## Ta2VWN4 (tantalum vanadium tungsten nitride) (space group P3m1), (0001) plane strained biaxially by -1.2%
PBEsol+DMFT results
electronic heat capacity coefficient γ: 4.808 mJ/(mol K²)

## intermetallic TiTaSn, thin film exposing the (001) face, approx. thickness 7 Å, Pb instead of the outermost Sn
PBEsol+DMFT results
electronic heat capacity coefficient γ: 6.594 mJ/(mol K²)

## intermetallic Ir4CoAl5 (space group P4/mmm)
PBEsol+DMFT results
electronic heat capacity coefficient γ: 7.28 mJ/(mol K²)

## SrFeRhP2 (strontium iron rhodium phosphide) (space group I-4m2)
PBEsol+DMFT results
electronic heat capacity coefficient γ: 6.130 mJ/(mol K²)

## BaNi3Cu2 (space group P6/mmm)
PBEsol+DMFT results
electronic heat capacity coefficient γ: 20.190 mJ/(mol K²)

## LiFe2SiP (space group I4mm)
PBEsol+DMFT results
electronic heat capacity coefficient γ: 7.835 mJ/(mol K²)

## TiVSn2S8 (titanium vanadium tin sulfide) (space group P-3m1), (0001) plane strained biaxially by -3.6%
PBEsol+DMFT results
electronic heat capacity coefficient γ: 25.38 mJ/(mol K²)

## NbSb (niobium antimonide) (space group P213)
PBEsol+DMFT results
electronic heat capacity coefficient γ: 4.464 mJ/(mol K²)

## intermetallic Pt2CoNiAl4 (space group P4mm)
PBEsol+DMFT results
electronic heat capacity coefficient γ: 9.536 mJ/(mol K²)

## MoSiO2 (space group P3m1), P = 4 GPa
PBEsol+DMFT results
electronic heat capacity coefficient γ: 3.192 mJ/(mol K²)

## Rb2MoI4Br2 (space group I4/mmm)
PBEsol+DMFT results
electronic heat capacity coefficient γ: 75.258 mJ/(mol K²)

## MoCo7 (space group Pmmm)
PBEsol+DMFT results
electronic heat capacity coefficient γ: 91.28 mJ/(mol K²)